Simulation summary

| Formula | Symmetry | Method | Result |
|---|---|---|---|
| Pt₂Ru₃Y₈ | Cmmm | r²SCAN | cell volume 635.7 Å³; number of formula units Z 2; volume per atom 24.45 Å³ |
| CdBa₃O₄ | Amm2 | SevenNet-0 (machine-learned potential) | unit cell volume (16 atoms) 332.9 Å³; volume per atom 20.80 Å³ |
| Pd₂GeO₆ | C2/m | rev-vdW-DF2 | volume of the unit cell (18 atoms) 207.4 Å³ |
| ZrTe2S6 | C2/m | optB88-vdW | unit-cell volume (18 atoms) 448.3 Å³; volume per atom 24.90 Å³ |
| D023 ZrAl3 | I4/mmm | EAM (force field) | volume of the conventional unit cell (Z = 4) 295.6 Å³; volume per atom 18.48 Å³ |
| ordered Hg₀.₅Mg₀.₅S | R3m | r²SCAN | unit cell volume (hexagonal axes) 291.5 Å³; number of atoms in the cell 12 |
| SmLiTe₂ | R3̄m | PET-OMat-S (machine-learned potential) | cell volume (hexagonal axes) 359.1 Å³; number of formula units Z 3; volume per atom 29.93 Å³ |
| CdI2-type SnSe₂ | - | r²SCAN+rVV10 | unit-cell volume (3 atoms) 79.18 Å³ |
| SnSiO4 | Cmmm | rigid-ion Morse (force field) | cell volume V 121.0 Å³; number of formula units Z 2; volume per atom 10.08 Å³ |
| HgYCsF₆ | P312 | r²SCAN | unit cell volume (Z = 1) 201.9 Å³ |
| Ni₃Mg₃CuLiO₈ | C2/m | r²SCAN+U | unit cell volume 287.0 Å³; number of atoms in the cell 32; volume per atom 8.970 Å³ |
| WGaBiO₆ | P312 | r²SCAN+D3(BJ) | unit cell volume (Z = 1) 113.1 Å³ |
| RuLaP | P4/nmm | r²SCAN+rVV10 | volume of the conventional unit cell 129.8 Å³; number of formula units Z 2 |
| InAlFe₃Si₃ | P1̄ | HSE | volume of the unit cell (16 atoms) 201.3 Å³ |
| GaIn₅Ag₂Rb₂Cs₂Te₁₂ | C2/c | r²SCAN | cell volume V 3799 Å³; number of formula units Z 4 |
| NdB₆ | Pm3̄m | r²SCAN | cell volume V 70.42 Å³; number of formula units Z 1 |
| Nb₂ZrC₂ | R3̄m | r²SCAN | cell volume (hexagonal axes, Z = 3) 205.7 Å³ |
| Sr2CuO2F2 | I4/mmm | r²SCAN | unit cell volume 197.7 Å³; number of atoms in the cell 14 |
| SnHgPbS₃ | P3m1 | N12 | cell volume 141.0 Å³; number of formula units Z 1; volume per atom 23.51 Å³ |
| MoCa₂SrN₄ | Pmn2₁ | r²SCAN | cell volume V 279.9 Å³; number of formula units Z 2 |
| BiZnBr | Cmcm | optPBE-vdW | conventional cell volume (12 atoms) 402.2 Å³; volume per atom 33.52 Å³ |
| Cu₁₀Ni₅Ti | Cmmm | GGA-PBEsol | unit cell volume (32 atoms) 360.3 Å³ |
| Sb₃AlN₃P | P3m1 | MACE-MPA-0 (machine-learned potential) | unit-cell volume (8 atoms) 173.5 Å³ |
| Al₃RhIrMo₃ | P3m1 | BLYP | volume of the conventional unit cell 132.3 Å³; number of formula units Z 1 |
| Li2Nb3N4 | R-3m | r²SCAN | cell volume V (hexagonal axes, Z = 3) 268.4 Å³ |
| RbBe4As3 | P4/mmm | CHGNet 0.3.0 (machine-learned potential) | conventional cell volume (Z = 1) 143.1 Å³ |
| Fe₃(PO₄)(OH)₆·3H₂O | Cmc2₁ | r²SCAN+U+rVV10 | unit cell volume 1023 Å³; number of formula units Z 4; volume per atom 8.820 Å³ |
| CuYS₂ | P4̄2₁m | CAM-B3LYP+SOC | cell volume 168.2 Å³; number of atoms in the cell 8; volume per atom 21.03 Å³ |
| TlSe-type InTlSe₂ | - | MS2 | unit cell volume (16 atoms) 446.6 Å³; volume per atom 27.91 Å³ |
| Tl2Pd3Se4 | Fmmm | GGA-PBEsol | cell volume V 828.3 Å³; number of formula units Z 4; volume per atom 23.01 Å³ |
| LiKB₂O₄ | I4̄ | r²SCAN | cell volume 144.7 Å³; number of formula units Z 2 |
| SnAg₆Sr₂ | P3̄m1 | r²SCAN | volume of the conventional unit cell 207.6 Å³; number of formula units Z 1 |